Simulation summary

## ordered Mg0.5Hg0.5Te in #160, electron carriers
r2SCAN + SOC results
remark: The undoped crystal's own electrons and holes change the coefficient by 10 μV/K or more up to 10¹⁸ per cm³ at 900 K, and the second set's often at heavier doping and lower temperature too. Those values hang on the gap, and on giving electrons and holes the same relaxation time. r2SCAN usually makes a gap too narrow. HSE06 gives these bands a gap of 0.74 eV
thermopower S with 1e+18 carriers/cm³ at 300 K: -163 uV/K
thermopower S with 1e+19 carriers/cm³ at 300 K: -53 uV/K

## AlCaH5 in #14, holes in the valence band
r2SCAN + SOC results
thermopower S with 1e+18 carriers/cm³ at 300 K: 480 uV/K
thermopower S with 1e+19 carriers/cm³ at 300 K: 285 uV/K
thermopower S with 1e+20 carriers/cm³ at 300 K: 114 uV/K
thermopower S with 1e+21 carriers/cm³ at 300 K: 54 uV/K

## InSr2F7 in #14, holes in the valence band
HSE06 + SOC results
remark: The holes are so heavy that they may hop rather than move in bands, which the calculation assumes
thermopower S with 1e+18 carriers/cm³ at 300 K: 823 uV/K
thermopower S with 1e+19 carriers/cm³ at 300 K: 624 uV/K
thermopower S with 1e+20 carriers/cm³ at 300 K: 426 uV/K
thermopower S with 1e+21 carriers/cm³ at 300 K: 229 uV/K

## C4H12F2Ga2N2O8P2 in #2, holes in the valence band
r2SCAN + SOC results
remark: The holes are so heavy that they may hop rather than move in bands, which the calculation assumes
thermopower S with 1e+18 carriers/cm³ at 300 K: 761 uV/K
thermopower S with 1e+19 carriers/cm³ at 300 K: 563 uV/K
thermopower S with 1e+20 carriers/cm³ at 300 K: 364 uV/K
thermopower S with 1e+21 carriers/cm³ at 300 K: 164 uV/K

## Nd2O2Se in #164, electron carriers
HSE results
thermopower S with 1e+18 carriers/cm³ at 300 K: -487 uV/K
thermopower S with 1e+19 carriers/cm³ at 300 K: -291 uV/K
thermopower S with 1e+20 carriers/cm³ at 300 K: -119 uV/K
thermopower S with 1e+21 carriers/cm³ at 300 K: -31 uV/K

## ordered ZrSe0.5S1.5 in #31, electron carriers
r2SCAN + SOC results
remark: The undoped crystal's own electrons and holes change the coefficient by 10 μV/K or more up to 10¹⁸ per cm³ at 900 K, and the second set's often at heavier doping and lower temperature too. Those values hang on the gap, and on giving electrons and holes the same relaxation time. r2SCAN usually makes a gap too narrow. HSE06 gives these bands a gap of 1.45 eV
thermopower S with 1e+18 carriers/cm³ at 300 K: -619 uV/K
thermopower S with 1e+19 carriers/cm³ at 300 K: -422 uV/K
thermopower S with 1e+20 carriers/cm³ at 300 K: -235 uV/K
thermopower S with 1e+21 carriers/cm³ at 300 K: -97 uV/K

## monoclinic WO3 in P21/c, electrons
HSE06 + SOC results
thermopower S with 1e+18 carriers/cm³ at 300 K: -506 uV/K
thermopower S with 1e+19 carriers/cm³ at 300 K: -314 uV/K
thermopower S with 1e+20 carriers/cm³ at 300 K: -148 uV/K
thermopower S with 1e+21 carriers/cm³ at 300 K: -25 uV/K

## Bi2Se3 in #11, electron carriers
r2SCAN + SOC results
remark: The undoped crystal's own electrons and holes change the coefficient by 10 μV/K or more up to 10¹⁸ per cm³ at 600 K and up to 10¹⁹ at 900 K, and the second set's often at heavier doping and lower temperature too. Those values hang on the gap, and on giving electrons and holes the same relaxation time. r2SCAN usually makes a gap too narrow. HSE06 gives these bands a gap of 0.62 eV
thermopower S with 1e+18 carriers/cm³ at 300 K: -312 uV/K
thermopower S with 1e+19 carriers/cm³ at 300 K: -165 uV/K
thermopower S with 1e+20 carriers/cm³ at 300 K: -100 uV/K

## NbBaF7 in #11, holes in the valence band
HSE06 + SOC results
remark: The holes are so heavy that they may hop rather than move in bands, which the calculation assumes
thermopower S with 1e+18 carriers/cm³ at 300 K: 752 uV/K
thermopower S with 1e+19 carriers/cm³ at 300 K: 554 uV/K
thermopower S with 1e+20 carriers/cm³ at 300 K: 358 uV/K
thermopower S with 1e+21 carriers/cm³ at 300 K: 178 uV/K

## BaMg2Sb2 in P-3m1, holes
r2SCAN + SOC results
remark: The undoped crystal's own electrons and holes change the coefficient by 10 μV/K or more up to 10¹⁸ per cm³ at 900 K, and the second set's often at heavier doping and lower temperature too. Those values hang on the gap, and on giving electrons and holes the same relaxation time. r2SCAN usually makes a gap too narrow. HSE06 gives these bands a gap of 1.14 eV
thermopower S with 1e+18 carriers/cm³ at 300 K: 425 uV/K
thermopower S with 1e+19 carriers/cm³ at 300 K: 240 uV/K
thermopower S with 1e+20 carriers/cm³ at 300 K: 94 uV/K
thermopower S with 1e+21 carriers/cm³ at 300 K: 30 uV/K

## BaSi2O5 in #15, holes in the valence band
r2SCAN + SOC results
remark: The holes are so heavy that they may hop rather than move in bands, which the calculation assumes
thermopower S with 1e+18 carriers/cm³ at 300 K: 675 uV/K
thermopower S with 1e+19 carriers/cm³ at 300 K: 477 uV/K
thermopower S with 1e+20 carriers/cm³ at 300 K: 281 uV/K

## GaCd2AgSe4 in #121, electron carriers
r2SCAN + SOC results
thermopower S with 1e+18 carriers/cm³ at 300 K: -206 uV/K
thermopower S with 1e+19 carriers/cm³ at 300 K: -69 uV/K

## Pd4Hf3As4 in #6, holes in the valence band
r2SCAN + SOC results
remark: The undoped crystal's own electrons and holes change the coefficient by 10 μV/K or more up to 10²⁰ per cm³ at 300 K, up to 10²⁰ at 600 K and up to 10²¹ at 900 K, and the second set's often at heavier doping and lower temperature too. Those values, of which some even have their sign reversed, hang on the overlap, and on giving electrons and holes the same relaxation time. r2SCAN can close a real gap. HSE06 gives these bands no gap
thermopower S with 1e+18 carriers/cm³ at 300 K: -15 uV/K
thermopower S with 1e+19 carriers/cm³ at 300 K: -14 uV/K
thermopower S with 1e+20 carriers/cm³ at 300 K: -4 uV/K
thermopower S with 1e+21 carriers/cm³ at 300 K: 26 uV/K

## ZnCaBaP2 in #36, holes in the valence band
r2SCAN + SOC results
remark: The undoped crystal's own electrons and holes change the coefficient by 10 μV/K or more up to 10¹⁸ per cm³ at 900 K, and the second set's often at heavier doping and lower temperature too. Those values hang on the gap, and on giving electrons and holes the same relaxation time. r2SCAN usually makes a gap too narrow. HSE06 gives these bands a gap of 1.18 eV
thermopower S with 1e+18 carriers/cm³ at 300 K: 502 uV/K
thermopower S with 1e+19 carriers/cm³ at 300 K: 310 uV/K
thermopower S with 1e+20 carriers/cm³ at 300 K: 150 uV/K
thermopower S with 1e+21 carriers/cm³ at 300 K: 39 uV/K

## Ti4Ba2O9F2 in #12, holes in the valence band
HSE06 + SOC results
remark: The holes are so heavy that they may hop rather than move in bands, which the calculation assumes
thermopower S with 1e+18 carriers/cm³ at 300 K: 784 uV/K
thermopower S with 1e+19 carriers/cm³ at 300 K: 586 uV/K
thermopower S with 1e+20 carriers/cm³ at 300 K: 387 uV/K
thermopower S with 1e+21 carriers/cm³ at 300 K: 188 uV/K

## Pd3TlO4 in #225, holes in the valence band
HSE06 + SOC results
thermopower S with 1e+18 carriers/cm³ at 300 K: 608 uV/K
thermopower S with 1e+19 carriers/cm³ at 300 K: 410 uV/K
thermopower S with 1e+20 carriers/cm³ at 300 K: 220 uV/K
thermopower S with 1e+21 carriers/cm³ at 300 K: 79 uV/K

## ZrCs2Se3 in #63, electron carriers
HSE06 + SOC results
thermopower S with 1e+18 carriers/cm³ at 300 K: -558 uV/K
thermopower S with 1e+19 carriers/cm³ at 300 K: -362 uV/K
thermopower S with 1e+20 carriers/cm³ at 300 K: -186 uV/K
thermopower S with 1e+21 carriers/cm³ at 300 K: -23 uV/K

## In4SiS4 in #9, electron carriers
HSE06 + SOC results
thermopower S with 1e+18 carriers/cm³ at 300 K: -572 uV/K
thermopower S with 1e+19 carriers/cm³ at 300 K: -376 uV/K
thermopower S with 1e+20 carriers/cm³ at 300 K: -196 uV/K
thermopower S with 1e+21 carriers/cm³ at 300 K: -48 uV/K

## AgAlSeS in I212121, electrons
r2SCAN + SOC results
thermopower S with 1e+18 carriers/cm³ at 300 K: -296 uV/K
thermopower S with 1e+19 carriers/cm³ at 300 K: -122 uV/K
thermopower S with 1e+20 carriers/cm³ at 300 K: -32 uV/K

## ScCuAs2O7 in #5, holes in the valence band
HSE06 + SOC results
thermopower S with 1e+18 carriers/cm³ at 300 K: 749 uV/K
thermopower S with 1e+19 carriers/cm³ at 300 K: 551 uV/K
thermopower S with 1e+20 carriers/cm³ at 300 K: 353 uV/K
thermopower S with 1e+21 carriers/cm³ at 300 K: 158 uV/K

## HgNaPO4 in #63, electron carriers
HSE06 + SOC results
thermopower S with 1e+18 carriers/cm³ at 300 K: -388 uV/K
thermopower S with 1e+19 carriers/cm³ at 300 K: -199 uV/K
thermopower S with 1e+20 carriers/cm³ at 300 K: -61 uV/K

## RhSb2 in P21/c, holes
r2SCAN + SOC results
remark: The undoped crystal's own electrons and holes change the coefficient by 10 μV/K or more up to 10¹⁹ per cm³ at 300 K, up to 10²⁰ at 600 K and up to 10²⁰ at 900 K, and the second set's often at heavier doping and lower temperature too. Those values, of which some even have their sign reversed, hang on the gap, and on giving electrons and holes the same relaxation time. HSE06 gives these bands a gap of 0.14 eV
thermopower S with 1e+18 carriers/cm³ at 300 K: 41 uV/K
thermopower S with 1e+19 carriers/cm³ at 300 K: 201 uV/K
thermopower S with 1e+20 carriers/cm³ at 300 K: 119 uV/K
thermopower S with 1e+21 carriers/cm³ at 300 K: 47 uV/K

## LaAsS in Pnma, electrons
HSE06 + SOC results
thermopower S with 1e+18 carriers/cm³ at 300 K: -151 uV/K
thermopower S with 1e+19 carriers/cm³ at 300 K: -137 uV/K
thermopower S with 1e+20 carriers/cm³ at 300 K: -31 uV/K

## Mg3(BO3)F3 in P63/m, electrons
r2SCAN + SOC results
thermopower S with 1e+18 carriers/cm³ at 300 K: -408 uV/K
thermopower S with 1e+19 carriers/cm³ at 300 K: -217 uV/K
thermopower S with 1e+20 carriers/cm³ at 300 K: -70 uV/K

## HfP2O7 in #205, holes in the valence band
r2SCAN + SOC results
remark: The holes are so heavy that they may hop rather than move in bands, which the calculation assumes
thermopower S with 1e+18 carriers/cm³ at 300 K: 781 uV/K
thermopower S with 1e+19 carriers/cm³ at 300 K: 583 uV/K
thermopower S with 1e+20 carriers/cm³ at 300 K: 384 uV/K
thermopower S with 1e+21 carriers/cm³ at 300 K: 182 uV/K

## Be2NaRb3F8 in #164, holes in the valence band
r2SCAN + SOC results
remark: The holes are so heavy that they may hop rather than move in bands, which the calculation assumes
thermopower S with 1e+18 carriers/cm³ at 300 K: 809 uV/K
thermopower S with 1e+19 carriers/cm³ at 300 K: 611 uV/K
thermopower S with 1e+20 carriers/cm³ at 300 K: 412 uV/K
thermopower S with 1e+21 carriers/cm³ at 300 K: 214 uV/K

## MgCN2 in #166, holes in the valence band
HSE06 + SOC results
thermopower S with 1e+18 carriers/cm³ at 300 K: 641 uV/K
thermopower S with 1e+19 carriers/cm³ at 300 K: 443 uV/K
thermopower S with 1e+20 carriers/cm³ at 300 K: 250 uV/K
thermopower S with 1e+21 carriers/cm³ at 300 K: 89 uV/K

## ZrBa4O6 in #167, holes in the valence band
HSE06 + SOC results
thermopower S with 1e+18 carriers/cm³ at 300 K: 538 uV/K
thermopower S with 1e+19 carriers/cm³ at 300 K: 342 uV/K
thermopower S with 1e+20 carriers/cm³ at 300 K: 166 uV/K
thermopower S with 1e+21 carriers/cm³ at 300 K: 67 uV/K

## PdK2Cl4 in #123, holes in the valence band
HSE06 + SOC results
thermopower S with 1e+18 carriers/cm³ at 300 K: 767 uV/K
thermopower S with 1e+19 carriers/cm³ at 300 K: 569 uV/K
thermopower S with 1e+20 carriers/cm³ at 300 K: 371 uV/K
thermopower S with 1e+21 carriers/cm³ at 300 K: 174 uV/K

## CsAgN2O6 in #12, electron carriers
r2SCAN + SOC results
thermopower S with 1e+18 carriers/cm³ at 300 K: -710 uV/K
thermopower S with 1e+19 carriers/cm³ at 300 K: -512 uV/K
thermopower S with 1e+20 carriers/cm³ at 300 K: -314 uV/K
thermopower S with 1e+21 carriers/cm³ at 300 K: -122 uV/K

## BaHfAs2O8 in #12, holes in the valence band
r2SCAN + SOC results
thermopower S with 1e+18 carriers/cm³ at 300 K: 727 uV/K
thermopower S with 1e+19 carriers/cm³ at 300 K: 529 uV/K
thermopower S with 1e+20 carriers/cm³ at 300 K: 332 uV/K
thermopower S with 1e+21 carriers/cm³ at 300 K: 141 uV/K

## bixbyite In2O3 in #206, electron carriers
r2SCAN + SOC results
thermopower S with 1e+18 carriers/cm³ at 300 K: -291 uV/K
thermopower S with 1e+19 carriers/cm³ at 300 K: -119 uV/K
thermopower S with 1e+20 carriers/cm³ at 300 K: -31 uV/K